compound; space group; system; theory; remark; result
AlSnSbO6; P-31c; Mg on Al's site; r2SCAN with HSE06 band edges; further charges may be stable; "ZPL position for electron capture by a center of charge 0 2.29 eV; reorganisation energy λ for electron capture by a centre of charge 0 1.07 eV; mean energy of the phonons coupled to electron capture by a center of charge 0 56 meV; lower bound on the HR factor for electron capture at charge 0 19.2; classical energy barrier to non-radiative electron capture by the defect in charge state 0 0.35 eV; luminescence band maximum for radiative capture of an electron by the defect with charge 0 1.22 eV"
Ba3SrTi4O12; I4mm; V_O center, Wyckoff site 8c, atomic coordinates 0.25, 0.25, 0.48; DD-RSH-CAM; "further charges may be stable; By its imaginary polar vibration the perfect crystal would distort at 0 K, and these numbers are for the undistorted form"; "0–0 transition energy for hole capture starting from charge state +1 3.54 eV; relaxation energy for hole capture in charge state +1 0.99 eV; mean phonon energy ħω for hole capture at q = +1 91 meV; Huang–Rhys factor (lower bound) for hole capture in the +1 charge state 10.9; Eem (radiative h⁺ capture, initial charge +1) 2.55 eV"
β-Mg2V2O7; -; Mg_i center; r2SCAN with HSE06 band edges; further charges may be stable; "0–0 transition energy for hole capture starting from charge state +1 2.72 eV; photoluminescence linewidth at 300 K for recombination of a valence-band hole with the defect in charge state +1 0.73 eV"
Sr2YAg5S6; C2/m; V_S center, 4i position, fractional coordinates 0.16, 0, 0.11; r2SCAN with HSE06 band edges; -; "ZPL position for electron capture by a center of charge +2 1.59 eV; reorganisation energy λ for electron capture by a centre of charge +2 1.33 eV"
cristobalite-type BPO4; I-4; interstitial Cu; r2SCAN with HSE06 band edges; further charges may be stable; "0–0 transition energy for hole capture starting from charge state -1 6.74 eV; relaxation energy for hole capture in charge state -1 1.47 eV; mean phonon energy ħω for hole capture at q = -1 83 meV; Huang–Rhys factor (lower bound) for hole capture in the -1 charge state 17.6; classical barrier for nonradiative hole capture in charge state -1 4.73 eV; Eem (radiative h⁺ capture, initial charge -1) 5.27 eV"
tetragonal zircon BiVO4; I41/amd; Si on V's site; r2SCAN with HSE06 band edges; further charges may be stable; "ZPL position for electron capture by a center of charge 0 3.36 eV; reorganisation energy λ for electron capture by a centre of charge 0 1.37 eV; mean energy of the phonons coupled to electron capture by a center of charge 0 55 meV; lower bound on the HR factor for electron capture at charge 0 24.8; classical energy barrier to non-radiative electron capture by the defect in charge state 0 0.72 eV; luminescence band maximum for radiative capture of an electron by the defect with charge 0 1.99 eV"
TiSiO4; F-43m; Nb_Ti center; r2SCAN with HSE06 band edges; further charges may be stable; "0–0 transition energy for hole capture starting from charge state 0 4.34 eV; relaxation energy for hole capture in charge state 0 1.05 eV; mean phonon energy ħω for hole capture at q = 0 116 meV; Eem (radiative h⁺ capture, initial charge 0) 3.30 eV; photoluminescence linewidth at 300 K for recombination of a valence-band hole with the defect in charge state 0 0.83 eV"
half-Heusler NbRuSb; F-43m; N on Sb's site; r2SCAN with HSE06 band edges; -; "0–0 transition energy for hole capture starting from charge state -1 0.73 eV; relaxation energy for hole capture in charge state -1 0.30 eV; mean phonon energy ħω for hole capture at q = -1 16 meV; Huang–Rhys factor (lower bound) for hole capture in the -1 charge state 18.4; classical barrier for nonradiative hole capture in charge state -1 0.16 eV; Eem (radiative h⁺ capture, initial charge -1) 0.43 eV"
BaGe2O5; Cmce; V_Ge center, crystallographic site 8f, atomic coordinates (0, -0.0, 0.36); r2SCAN with HSE06 band edges; -; "ZPL position for electron capture by a center of charge +1 2.24 eV; reorganisation energy λ for electron capture by a centre of charge +1 1.16 eV; mean energy of the phonons coupled to electron capture by a center of charge +1 66 meV; lower bound on the HR factor for electron capture at charge +1 17.6; classical energy barrier to non-radiative electron capture by the defect in charge state +1 0.25 eV; luminescence band maximum for radiative capture of an electron by the defect with charge +1 1.08 eV"
hexagonal MoTe2; -; V_Mo center; r2SCAN+rVV10 with HSE06 band edges; -; "0–0 transition energy for hole capture starting from charge state -1 0.71 eV; relaxation energy for hole capture in charge state -1 0.09 eV; Eem (radiative h⁺ capture, initial charge -1) 0.63 eV; photoluminescence linewidth at 300 K for recombination of a valence-band hole with the defect in charge state -1 0.16 eV"
chalcopyrite AgAlS2; I-42d; S_Al center; r2SCAN with HSE06 band edges; -; "ZPL position for electron capture by a center of charge 0 1.72 eV; reorganisation energy λ for electron capture by a centre of charge 0 0.26 eV; mean energy of the phonons coupled to electron capture by a center of charge 0 33 meV; luminescence band maximum for radiative capture of an electron by the defect with charge 0 1.46 eV; emission bandwidth at 300 K for electron capture by a center of charge 0 0.29 eV"
Dy2O3; Ia-3; Fe_i center; r2SCAN with HSE06 band edges; further charges may be stable; "0–0 transition energy for hole capture starting from charge state +1 2.81 eV; relaxation energy for hole capture in charge state +1 0.95 eV; mean phonon energy ħω for hole capture at q = +1 48 meV; Huang–Rhys factor (lower bound) for hole capture in the +1 charge state 19.7; classical barrier for nonradiative hole capture in charge state +1 0.90 eV; Eem (radiative h⁺ capture, initial charge +1) 1.86 eV"
GeAsSe; Pnna; V_As center; DFT-HSE06; -; "ZPL position for electron capture by a center of charge 0 1.30 eV; mean energy of the phonons coupled to electron capture by a center of charge 0 17 meV"
TlBiTe2; R-3m; Bi_i center; r2SCAN+rVV10 with HSE06 band edges; further charges may be stable; "ZPL position for electron capture by a center of charge +3 0.36 eV; reorganisation energy λ for electron capture by a centre of charge +3 0.40 eV; mean energy of the phonons coupled to electron capture by a center of charge +3 6 meV; lower bound on the HR factor for electron capture at charge +3 71.2; classical energy barrier to non-radiative electron capture by the defect in charge state +3 0.00 eV"